Computed values

[optB88-vdW] Na2Ti2As2O (I4/mmm): Ti spin magnetic moment ms = 0.00 μB